DFT results

According to DFT-r2SCAN, Na2BiRuO6 (R-3) has a conventional cell volume (hexagonal axes) of 791.4 Å³ and a number of formula units Z of 6.